{"formula": "BaTe2O7", "sg": "Imma", "xc": "r²SCAN", "electronic permittivity by r2SCAN": 3.89}
{"formula": "Hf₂TiO₆", "sg": "Pbcn, #60", "xc": "r²SCAN", "electronic permittivity by r2SCAN": 5.04}
{"formula": "MgNiF6", "sg": "Fm-3m", "xc": "r²SCAN", "electronic permittivity by r2SCAN": 2.59}
{"formula": "RbLi2I2Br", "sg": "Pmn21", "xc": "r²SCAN", "electronic permittivity by r2SCAN": 2.76}
{"formula": "CaSnTe2", "sg": "P4/nmm", "xc": "r²SCAN", "electronic permittivity by r2SCAN": 20.58}
{"formula": "Cd5Al2Te8", "sg": "I-4m2", "xc": "r²SCAN", "electronic permittivity by r2SCAN": 7.30}
{"formula": "Cu2CdSnSeS3", "sg": "Cm", "xc": "r²SCAN", "electronic permittivity by r2SCAN": 10.81}
{"formula": "Mg₂HgZnTe₄", "sg": "I4̄, #82", "xc": "r²SCAN", "electronic permittivity by r2SCAN": 6.89}
{"formula": "Y₂P₄O₁₃", "sg": "C2/c, #15", "xc": "r²SCAN", "electronic permittivity by r2SCAN": 2.76}
{"formula": "PbSeO3", "sg": "P21/m", "xc": "r²SCAN", "electronic permittivity by r2SCAN": 4.43}
{"formula": "Cu₅Ga₂Al₃O₁₀", "sg": "R3̄m, #166", "xc": "r²SCAN", "electronic permittivity by r2SCAN": 5.34}
{"formula": "ScIn3N4", "sg": "Cm", "xc": "r²SCAN", "electronic permittivity by r2SCAN": 6.81}
{"formula": "Na3MoN3", "sg": "Cc", "xc": "r²SCAN", "electronic permittivity by r2SCAN": 4.59}